1. LiHg2Si2 (space group P4/mbm): rSCAN volume 19.7 Å³/atom